DFT results

- Pd2 Sb1 Sn4 (R-3m, no. 166): r²SCAN real part of the relative permittivity at 633 nm -18, imaginary part of the dielectric constant at a wavelength of 633 nm 21
- α-AlF3 (R-3c, no. 167): r²SCAN κL along a at room temperature (BTE, r2SCAN) 18.15 W/m·K, BTE-calculated b-direction phonon thermal conductivity κph at room temperature in r2SCAN 18.15 W/m·K, lattice thermal conductivity along [001] at room temperature obtained by solving the BTE with r2SCAN force constants 25.34 W/m·K, MFP below which phonons contribute 50% of κ_lat at room temperature (r²SCAN, BTE) 12.6 nm, Tr(κL)/3 of the isotopically pure material at room temperature (BTE, r2SCAN functional) 20.55 W/m·K, 4-phonon to total scattering rate ratio for heat-carrying modes (phonon BTE, r2SCAN, 300 K) 7.4 % [expt.: AlF3 (phase not stated): thermal conductivity 0.31 W/(m K) (cross-plane, 0.194-0.544 um film on sapphire)]
- Ga3 Pd4 Sr2 Y1 (P-4m2, no. 115): r²SCAN worst-axis ρ0λ 37.7 ×10⁻¹⁶ Ω m²
- Gd2HfO5 (Cmcm): r²SCAN (remark: without scattering by spins) κL along a at room temperature (BTE, r2SCAN) 9.74 W/m·K, BTE-calculated b-direction phonon thermal conductivity κph at room temperature in r2SCAN 6.55 W/m·K, lattice thermal conductivity along [001] at room temperature obtained by solving the BTE with r2SCAN force constants 11.17 W/m·K, Tr(κL)/3 of the isotopically pure material at room temperature (BTE, r2SCAN functional) 9.19 W/m·K, maximum directional lattice thermal conductivity at room temperature from the Boltzmann transport equation with r2SCAN 11.17 W/m·K
- Ga1 I4 K1 (P2_1/c, no. 14): r2SCAN+rVV10 Ga–I nearest-neighbor distance 2.56 angstrom, K–I nearest-neighbor distance 3.51 angstrom
- Zn2WO4 (C2/c), interstitial W: HSE06 (3+/2+) charge transition level above the VBM 0.28 eV, (3+/2+) charge transition level below the CBM 1.59 eV
- Ni2 Sb1 Te1 (P-6m2, no. 187): r²SCAN orbital-resolved DOS at EF for Ni 3d (eV⁻¹ per Ni atom) 0.65, orbital-resolved DOS at EF for Sb 5s (eV⁻¹ per Sb atom) 0.12, orbital-resolved DOS at EF for Sb 5p (eV⁻¹ per Sb atom) 0.37, orbital-resolved DOS at EF for Te 5s (eV⁻¹ per Te atom) 0.062, orbital-resolved DOS at EF for Te 5p (eV⁻¹ per Te atom) 0.39
- Hg2 Mg1 S3 (Cmc2_1, no. 36): r2SCAN + spin-orbit coupling (remark: The undoped crystal's own electrons and holes change the coefficient by 10 μV/K or more up to 10¹⁸ per cm³ at 900 K, and the second set's often at heavier doping and lower temperature too. Those values hang on the gap, and on giving electrons and holes the same relaxation time. r2SCAN usually makes a gap too narrow. HSE06 gives these bands a gap of 1.74 eV) intrinsic electrical conductivity divided by the relaxation time at 600 K 7.1e-05 ×10¹⁸ per Ω m s, intrinsic electrical conductivity divided by the relaxation time at 900 K 0.0057 ×10¹⁸ per Ω m s
- Mo1 O12 Te3 Y2 (Pnma, no. 62): r2SCAN+rVV10 average atomic basin volume of yttrium from Bader analysis 11.9 Å3, average atomic basin volume of molybdenum from Bader analysis 10.3 Å3, average atomic basin volume of tellurium from Bader analysis 16.5 Å3, average atomic basin volume of oxygen from Bader analysis 13.9 Å3
- Cu1 Gd1 O2 (R-3m, no. 166), calculated at 300 K: r²SCAN cubic anharmonic force as a percentage of the harmonic force at classical thermal displacements 20, Γ_4ph as a percentage of Γ_total for heat-carrying phonons 17, percentage contribution of tunneling to thermal conductivity 1
- Cs1 F4 I1 O1 (Pnma, no. 62), (001) slab: r2SCAN+rVV10 E_vac − E_VBM 7.81 eV
- 3C-SiC, Ca hopping between interstitial positions, +2 charge state: CCSD(T) embedded in RPA+ (remark: The region's orbitals weren't clearly set apart from the rest in both structures, so the two regions may not be alike; this method missed its lab check) 3D migration barrier 1.35 eV
- Ca2 Hf1 P4 Sc1 (P2/m, no. 10): r²SCAN abs(CQ) for Hf 251 MHz, highest pure quadrupole resonance frequency of hafnium 50.7 MHz
- Cu2 Pt1 Sr1 (R3m, no. 160): r²SCAN width of the hyperbolic region 0.00 eV, avg. Im ε_inter for λ from 800 to 2500 nm 17
- ordered Zr0.5Ti1.5PbO2 (Amm2, no. 38): PBEsol electronic DOS in a window of about ±0.4 eV centered on the Fermi energy 0.710 states/eV per atom, DOS spin polarization near EF 28.87 %, highest spin moment of any atom 0.413 Bohr magnetons
- NZP-type SrZr4(PO4)6, P 2p3/2 core level: HSE06 EB measured from E_VBM 129.90 eV
- Na1 Nd1 O2 (I4_1/amd, no. 141): r²SCAN (remark: 4f levels left out) energy above the hull (EAH) 0.0 meV atom⁻¹, density 5.36 g/cm3
- TiV2W5 (I4/mmm): r²SCAN average Ti Bader charge 1.19 e, average V Bader charge 0.77 e, average W Bader charge -0.55 e
- Cd1 Pb3 S1 Se3 (Imm2, no. 44), +2% uniaxial deformation along [100], cell otherwise fixed: rVV10 (remark: doubtful) hole effective mass mh* harmonically averaged over directions 0.257 m_e
- Mo1 Re1 Se4 (Cmm2, no. 35): r2SCAN+rVV10 calculated band gap Eg 0.00 eV
- Ca1 Ge1 Se2 (Pm, no. 6), electrons in the conduction band: r2SCAN + spin-orbit coupling (remark: The undoped crystal's own electrons and holes change the coefficient by 10 μV/K or more up to 10¹⁸ per cm³ at 900 K, and the second set's often at heavier doping and lower temperature too. Those values hang on the gap, and on giving electrons and holes the same relaxation time. r2SCAN usually makes a gap too narrow. HSE06 gives these bands a gap of 1.05 eV) thermopower at room temperature for a doping level of 1e+18 cm⁻³ -372 uV/K, thermopower at room temperature for a doping level of 1e+19 cm⁻³ -188 uV/K, thermopower at room temperature for a doping level of 1e+20 cm⁻³ -68 uV/K
- GeSi10C (P3m1), -3% biaxial strain in the (0001) plane: HSE12s total energy per atom referenced to zero strain 25.68 meV atom⁻¹, average in-plane normal stress (+ tensile, − compressive) -8.051 GPa
- Al1 In1 S3 Se3 Zn3 (P1, no. 1): CAM-B3LYP (remark: doubtful: it includes the strain energy of another functional's geometry) enthalpy of mixing ΔH_mix from the R3 end members Zn3InAlSe6 and Zn3InAlS6 0.570 meV atom⁻¹
- Ag2 O7 Se2 (P2_1/c, no. 14): HSE06 calculated band gap Eg 1.98 eV